DFT results

LaInSe3 [P21/m] by r2SCAN+rVV10 → volume of the unit cell 767.1 Å³, number of atoms in the cell 30, volume per atom 25.57 Å³
LiCaBr3 [Pm-3m] by PET-MAD-S 1.6 (machine-learned potential) → volume of the unit cell (5 atoms) 178.9 Å³
Rb4CaPu3O12 [Im-3m] by r2SCAN+U → volume of the conventional unit cell 639.6 Å³, number of formula units Z 2, volume per atom 15.99 Å³
LaAg5S4 [C2/m] by DFT-r2SCAN → volume of the conventional unit cell 443.9 Å³, number of formula units Z 2, volume per atom 22.19 Å³
PdCu3 [P63/mmc] by HSEsol → volume of the unit cell (Z = 2) 98.30 Å³, volume per atom 12.29 Å³
rock-salt niobium carbide [Fm-3m] by DFT-r2SCAN → unit-cell volume (Z = 4) 90.02 Å³, volume per atom 11.25 Å³
Ti3FeRh2 [Cmmm] by DFT-r2SCAN → volume of the conventional unit cell 171.7 Å³, number of atoms in the cell 12
MgLaPdAg [R3m] by DFT (LDA) → cell volume (hexagonal axes, Z = 3) 257.5 Å³
Sr2LuF7 [I4mm] by DFT-r2SCAN → cell volume V 276.4 Å³, number of atoms in the cell 20
Ac3Te2I5 [P21/m] by r2SCAN+D4 → volume of the unit cell 855.6 Å³, number of formula units Z 2
HgCdTe2 [P-4m2] by r2SCAN+rVV10 → cell volume V (4 atoms) 138.6 Å³, volume per atom 34.66 Å³
Ga4P3N [Amm2] by DFT (LDA) → cell volume V (16 atoms) 277.1 Å³
MnHgSe2 [R-3m] by optPBE-vdW → volume of the conventional unit cell (hexagonal axes, 12 atoms) 297.2 Å³
Al2SeS [P2/m] by DFT-HSE06 → volume of the conventional unit cell 200.9 Å³, number of atoms in the cell 8
AuSbTe2 [P3m1] by DFT-PBEsol → volume of the unit cell (4 atoms) 138.0 Å³
A15 V3Pt by TM → cell volume V (Z = 2) 109.1 Å³
Cs2MnZnF6 [P4/mmm] by PBE+U → cell volume V (Z = 1) 164.1 Å³
HfWO5 [Pm] by DFT-PBE → volume of the conventional unit cell 98.32 Å³, number of formula units Z 1
Cr2SnO5 [C2/c] by r2SCAN+U+rVV10 → cell volume 344.6 Å³, number of atoms in the cell 32
TiSi3O8 [P-4] by SevenNet-l3i5+D3(BJ) (machine-learned potential) → volume of the unit cell (Z = 1) 200.4 Å³
HgSnSiO [R3m] by SevenNet-l3i5 (machine-learned potential) → unit-cell volume (hexagonal axes) 286.4 Å³, number of atoms in the cell 12
VSi28C3 [I-43m] by B3LYP → volume of the conventional unit cell (Z = 2) 1189 Å³
Al3PAs2 [P3m1] by DFT-r2SCAN → cell volume (6 atoms) 132.5 Å³
TlNbO4 [Pnc2] by DFT-r2SCAN → conventional cell volume (Z = 2) 154.3 Å³
NbF4 (niobium tetrafluoride) [I4/mmm] by r2SCAN+D3(BJ) → volume of the conventional unit cell (Z = 2) 131.3 Å³, volume per atom 13.13 Å³
ordered MoTe1.25S0.75 [Cm] by r2SCAN+rVV10 → unit cell volume 550.1 Å³, number of atoms in the cell 24, volume per atom 22.92 Å³
SrCO3 (strontium carbonate) [P212121] by DFT-r2SCAN → unit cell volume (20 atoms) 281.8 Å³
Sc2BiAlO6 [Cm] by DFT-PBEsol → volume of the unit cell (Z = 2) 232.5 Å³
E-phase TiNiSi by DFT-r2SCAN → unit cell volume 155.5 Å³, number of atoms in the cell 12, volume per atom 12.96 Å³
InGa3O6 [R3] by PET-OMat-S (machine-learned potential) → unit cell volume (hexagonal axes) 325.1 Å³, number of formula units Z 3
Co2PdBi [P4/nmm] by r2SCAN+rVV10 → cell volume V (Z = 2) 140.4 Å³
Sc4ZrPd5 [P4/mmm] by PET-MAD-S 1.6 (machine-learned potential) → cell volume V 180.2 Å³, number of atoms in the cell 10, volume per atom 18.02 Å³